1. palladium sulfide PdS2 (P21/c, no. 14): r2SCAN+rVV10 unit cell volume 114.6 Å³, number of atoms in the cell 6, volume per atom 19.10 Å³
2. Mg2SiTe3Se (Cm): SevenNet-0 (machine-learned potential) (remark: doubtful: it relaxed to a cell whose proportions differ from the given one's by over 8%) unit cell volume 453.6 Å³, number of atoms in the cell 14
3. titanium vanadium oxide Ti3VO8 (Immm, no. 71): r2SCAN conventional cell volume 245.9 Å³, number of formula units Z 2, volume per atom 10.25 Å³
4. rubidium nickel telluride Rb2NiTe2 (Immm, no. 71): r2SCAN+rVV10 unit cell volume (10 atoms) 330.8 Å³